First-principles data

compound & space group & system & method & remark & result \\
\hline
stibnite antimony trisulfide & Pnma & +2% axial strain in the [001] direction & rVV10 & - & lowest optical phonon at the zone centre (negative if imaginary) 19.97 cm⁻¹ \\
GaLiSeS & I212121 & (001) biaxial strain, ε = +0.75% & HSEsol & - & lowest optical phonon at the zone centre (negative if imaginary) 89.41 cm⁻¹ \\
SnBi3Se6 & P21/m & - & HSE06 & - & computed band gap with spin-orbit coupling 0.00 eV \\
hydrogenated amorphous silicon, with 10% H & - & electrons trapped by the film itself, averaged over sites & HSE06 & this method failed its lab check in oxides; a learned potential made the glass & transition level above valence band (0/-1) 1.24 eV; transition level below conduction band (0/-1) 0.23 eV \\